Computed values

When YIrGe$_2$ [Immm, no. 71] is calculated with r²SCAN, the volume per atom is 18.9 A^3/atom.